First-principles data

Compound & Symmetry & Case & Theory & Remark & Result & observed \\
\hline
Mg$_{14}$NiCoO$_{16}$ & No. 123 & - & r2SCAN+U & - & E_above_hull 1 meV atom⁻¹; mass per unit volume 3.98 g cm⁻³ & - \\
CaSnCl6 & P312 & - & DFT-PBEsol & - & ΔH$_f$ -1.5 eV per atom & - \\
In2Ga5Sb7 & P1 & S substituting for Sb (site 5 of 7), 1 in 14 & DFT-r2SCAN & doubtful & substitution energy 0.1 eV & - \\
KLiPaTe3 & Cmcm & - & r2SCAN+rVV10 & - & average volume per atom 33 Å3/atom & - \\
Cs$_2$KTlO$_3$ & No. 12 & - & r2SCAN+rVV10 & - & EFG V$_{zz}$ (K) 3.03 ×10²¹ V/m²; K quadrupolar asymmetry parameter η$_Q$ 0.78; K NQCC (absolute value) 4.42 MHz; maximum potassium nuclear quadrupole resonance (NQR) frequency 2.42 MHz; EFG V$_{zz}$ (Tl) 30.9 ×10²¹ V/m²; Tl quadrupolar asymmetry parameter η$_Q$ 0.29 & - \\
Ba$_2$Ca$_3$Si$_4$ & No. 12 & - & DFT-r2SCAN & - & average Bader charge of Ba 1.15 e; average Bader charge of Ca 1.28 e; average Bader charge of Si -1.53 e & - \\
delafossite LuAgO2 & R-3m & - & DFT-r2SCAN & - & mean polar LO phonon energy 58 meV & - \\
CsKHfSe$_3$ & No. 15 & - & r2SCAN+rVV10 & - & average Bader charge of Cs 0.80 e; average Bader charge of K 0.81 e; average Bader charge of Hf 2.05 e; average Bader charge of Se -1.22 e & - \\
Ti$_3$RuZn$_2$ & No. 123 & - & r2SCAN+rVV10 & doubtful: it includes the strain energy of another functional's geometry & ΔH$_f$ -0.4 eV per atom & - \\
orthorhombic BaZnOS(110) with a trigonal HfSe$_2$(0001) overlayer, coincidence cell 3 & - & - & r2SCAN+rVV10 & - & work of separation 0.426 J/m^2; d$_{min}$ (film–substrate) 2.48 angstrom; interface dipole Δ 0.137 eV & - \\
LaCuO$_3$ & No. 14 & - & DFT-HSE06 & - & theoretical direct band gap 2.70 eV; theoretical band-gap energy (incl. SOC) 2.67 eV & - \\
Ca2Cu2Ag & C2/c & - & DFT-r2SCAN & - & imaginary part of the interband dielectric function at 0.5 eV 109; imaginary part of the interband dielectric function at 0.75 eV 54; imaginary part of the interband dielectric function at 1 eV 32; imaginary part of the interband dielectric function at 1.25 eV 19; imaginary part of the interband dielectric function at 1.5 eV 12; imaginary part of the interband dielectric function at 2 eV 8.8 & - \\
MnPd$_3$ & No. 194 & - & DFT-r2SCAN & - & net magnetization 1.3 μB/atom & - \\
Cu$_6$IrO$_8$Cl & No. 225 & - & DFT-r2SCAN & - & valence-band separation E$_{v1}$ − E$_{v2}$ within the VBM spin channel 0.29 eV & - \\
TiNbPd6 & P4/mmm & - & DFT-r2SCAN & - & Nb NQCC (absolute value) 5.82 MHz; maximum niobium nuclear quadrupole resonance (NQR) frequency 0.970 MHz & - \\
Cs2Ag2SrBr6 & C2/m & - & r2SCAN+rVV10 & - & EFG V$_{zz}$ (Cs) -1.14 ×10²¹ V/m²; Cs quadrupolar asymmetry parameter η$_Q$ 0.07; Cs NQCC (absolute value) 0.095 MHz; maximum cesium nuclear quadrupole resonance (NQR) frequency 0.020 MHz; EFG V$_{zz}$ (Ag) 12.5 ×10²¹ V/m²; Ag quadrupolar asymmetry parameter η$_Q$ 0.48 & - \\
Tl2Pd2O7 & Fd-3m & - & DFT-r2SCAN & - & E_above_hull 0.0 meV atom⁻¹; crystal binding energy relative to isolated atoms 3.66 eV per atom; mass per unit volume 9.36 g cm⁻³; ΔE$_f$ with SOC -0.708 eV per atom & - \\
Pb6SSeTe4 & Cm & - & GFN1-xTB (tight binding) & - & average volume per atom 28 Å3/atom & - \\
amorphous Sn70Si30 oxide & - & - & r2SCAN+rVV10 & a learned potential made the glass & mass density ρ$_m$ 5.284 g cm⁻³; E 99.2 GPa; average cation coordination 5.21; bond length averaged over all bonds 1.959 angstrom; formation energy per atom -2.05 eV per atom & - \\
Pr$_2$TiO$_5$ & No. 62 & (001)-oriented surface, top layer O, then Pr, from the bulk band edges & DFT-r2SCAN & 4f levels left out & surface ionisation energy 5.5 eV & - \\
C$_{10}$H$_8$N$_2$O$_4$S & No. 2 & - & r2SCAN+rVV10 shifted to the HSE06 gap & - & index of refraction at 32° to the a-axis for a wavelength of 589 nm 1.56; index of refraction at 61° to the a-axis for a wavelength of 589 nm 1.95; principal index of refraction at λ = 589 nm with vibration direction 21° from c 2.36 & - \\
Cu$_2$(PO$_4$)(OH) (dicopper hydroxide phosphate) & No. 14 & at 300 kelvin & DFT-r2SCAN & - & median v$_g$ (heat carriers) 1.9 km/s & - \\
zinc-blende magnesium monosulfide & - & - & DFT-HSE06 & - & unit-cell edge length a 5.663 angstrom & a = 5.62 Å (zincblende) \\
Dy$_2$Cu$_{12}$Ga$_5$ & No. 166 & (10$\bar{1}$0)-oriented surface & DFT-r2SCAN & - & work function Φ 4.3 eV & - \\